First-principles data

When an ultrathin sheet of monoclinic Ge3AsP2 (C2/m) (2 layers) is calculated with rVV10, the cleavage energy is 0.46 J/m^2.
We ran vdW-DF2 on an ultrathin sheet of rhombohedral silicon phosphide (R-3m) (1 layer) and found that its cleavage energy is 0.35 J/m^2.